Calculated properties

At the r²SCAN level, NaCa3RuO6 [R-3c] shows a root mean square atomic displacement (O, ∥ c, 298 K) of 0.078 Å and an rms vibrational amplitude of oxygen in a direction perpendicular to c at 298 K of 0.086 Å.

According to r²SCAN+U, VO2 [Pnma] has an rms vibrational amplitude of V in the a direction at 298 K of 0.088 Å, an rms displacement of V along the b axis at 298 K of 0.065 Å, a root mean square atomic displacement (V, ∥ c, 298 K) of 0.072 Å, an rms vibrational amplitude of O in the a direction at 298 K of 0.117 Å, an rms displacement of O along the b axis at 298 K of 0.094 Å and a root mean square atomic displacement (O, ∥ c, 298 K) of 0.099 Å.

At the r²SCAN level, BaAl$_4$Sb$_2$O$_{12}$ [I4/m, no. 87] shows a root mean square atomic displacement (O, ∥ c, 298 K) of 0.061 Å and an rms vibrational amplitude of oxygen in a direction perpendicular to c at 298 K of 0.070 Å.

According to r²SCAN, AgAuSe$_4$ [P2/c, no. 13] has an rms vibrational amplitude of Se in the a direction at 298 K of 0.108 Å, an rms displacement of Se along the b axis at 298 K of 0.126 Å and a root mean square atomic displacement (Se, ∥ c, 298 K) of 0.106 Å.

According to r²SCAN+rVV10, AgInTe$_2$ [I$\bar{4}$2d, no. 122] has a root mean square atomic displacement (Ag, ∥ c, 298 K) of 0.183 Å, an rms vibrational amplitude of silver in a direction perpendicular to c at 298 K of 0.187 Å, a root mean square atomic displacement (In, ∥ c, 298 K) of 0.133 Å, an rms vibrational amplitude of indium in a direction perpendicular to c at 298 K of 0.140 Å, a root mean square atomic displacement (Te, ∥ c, 298 K) of 0.141 Å and an rms vibrational amplitude of tellurium in a direction perpendicular to c at 298 K of 0.136 Å.

At the r²SCAN level, α-Sr$_2$GeN$_2$ shows a root mean square atomic displacement (Sr, ∥ c, 298 K) of 0.086 Å, an rms vibrational amplitude of strontium in a direction perpendicular to c at 298 K of 0.085 Å, a root mean square atomic displacement (Ge, ∥ c, 298 K) of 0.097 Å, an rms vibrational amplitude of germanium in a direction perpendicular to c at 298 K of 0.077 Å, a root mean square atomic displacement (N, ∥ c, 298 K) of 0.100 Å and an rms vibrational amplitude of nitrogen in a direction perpendicular to c at 298 K of 0.087 Å.

According to r²SCAN, BiAu$_3$O$_6$ [C2/m, no. 12] has an rms vibrational amplitude of O in the a direction at 298 K of 0.110 Å, an rms displacement of O along the b axis at 298 K of 0.082 Å and a root mean square atomic displacement (O, ∥ c, 298 K) of 0.130 Å.

At the r²SCAN level, Sr$_3$MgSi$_2$O$_8$ [C2/c, no. 15] shows an rms vibrational amplitude of Sr in the a direction at 298 K of 0.105 Å, an rms displacement of Sr along the b axis at 298 K of 0.084 Å, a root mean square atomic displacement (Sr, ∥ c, 298 K) of 0.082 Å, an rms vibrational amplitude of Mg in the a direction at 298 K of 0.069 Å, an rms displacement of Mg along the b axis at 298 K of 0.073 Å and a root mean square atomic displacement (Mg, ∥ c, 298 K) of 0.078 Å.

At the r²SCAN+U level, BiCr$_3$(BO$_3$)$_4$ [R32, no. 155] shows a root mean square atomic displacement (Bi, ∥ c, 298 K) of 0.078 Å, an rms vibrational amplitude of bismuth in a direction perpendicular to c at 298 K of 0.072 Å, a root mean square atomic displacement (Cr, ∥ c, 298 K) of 0.062 Å, an rms vibrational amplitude of chromium in a direction perpendicular to c at 298 K of 0.055 Å, a root mean square atomic displacement (B, ∥ c, 298 K) of 0.076 Å and an rms vibrational amplitude of boron in a direction perpendicular to c at 298 K of 0.063 Å.

At the r²SCAN+rVV10 level, KFeSe$_2$ [C2/c, no. 15] shows an rms vibrational amplitude of K in the a direction at 298 K of 0.175 Å, an rms displacement of K along the b axis at 298 K of 0.165 Å, a root mean square atomic displacement (K, ∥ c, 298 K) of 0.163 Å, an rms vibrational amplitude of Fe in the a direction at 298 K of 0.125 Å, an rms displacement of Fe along the b axis at 298 K of 0.132 Å and a root mean square atomic displacement (Fe, ∥ c, 298 K) of 0.101 Å.

At the r²SCAN+U level, Ag$_2$NiPdO$_4$ [P2/m, no. 10] shows an rms vibrational amplitude of Pd in the a direction at 298 K of 0.061 Å, an rms displacement of Pd along the b axis at 298 K of 0.058 Å, a root mean square atomic displacement (Pd, ∥ c, 298 K) of 0.083 Å, an rms vibrational amplitude of O in the a direction at 298 K of 0.079 Å, an rms displacement of O along the b axis at 298 K of 0.078 Å and a root mean square atomic displacement (O, ∥ c, 298 K) of 0.093 Å.

At the r²SCAN level, Nd$_3$RuO$_7$ [Amm2, no. 38] shows an rms vibrational amplitude of O in the a direction at 298 K of 0.082 Å, an rms displacement of O along the b axis at 298 K of 0.095 Å and a root mean square atomic displacement (O, ∥ c, 298 K) of 0.127 Å.